Simulation summary

tetragonal ordered TaW$_{0.8}$Mo$_{0.2}$ (P4/mmm, tetragonal) was studied in DFT (r2SCAN), where its Im ε$_{inter}$ at ħω = 3 eV equals 17 and its Im ε$_{inter}$ at ħω = 5 eV equals 21.